Simulation summary

We ran r²SCAN+rVV10 on hexagonal Bi₂Ge₂Te₅ and found that its magnetic moment is 0.00 μB per formula unit.
When Mg₃Ga₂Se₆ (R3) is calculated with r²SCAN+rVV10, the magnetic moment is 0.00 μB per formula unit.
When WSeBr (F-43m) is calculated with r2SCAN, the magnetic moment is 0.00 μB per formula unit.
We ran r2SCAN on LiNdGeO₄ (Pbcn) (remark: 4f moments left out) and found that its magnetic moment is 0.00 μB per formula unit.
We ran r²SCAN+rVV10 on Y₃Te₄ (Pm-3m) and found that its magnetic moment is 0.00 μB per formula unit.
When Ca₂YMn₃O₉ (Pnma) is calculated with r²SCAN+U, the magnetic moment is 10.00 μB per formula unit.
When Zr₃TiO (Pm-3m) is calculated with r2SCAN, the magnetic moment is 0.00 μB per formula unit.
We ran r2SCAN on Fe9Rh3Ir4 (Pm-3m) and found that its magnetic moment is 36.12 μB per formula unit.
When RhCu (Pmma) is calculated with PBE (remark: another spin order may be lower), the magnetic moment is 0.75 μB per formula unit.
When MgIn₂Se₄ (R-3m) is calculated with r²SCAN+rVV10, the magnetic moment is 0.00 μB per formula unit.
We ran r2SCAN on Tl₂MgO₄ (P4₁22) and found that its magnetic moment is 0.00 μB per formula unit.
We ran r2SCAN on LuOs₂SiC (Cmcm) and found that its magnetic moment is 0.00 μB per formula unit.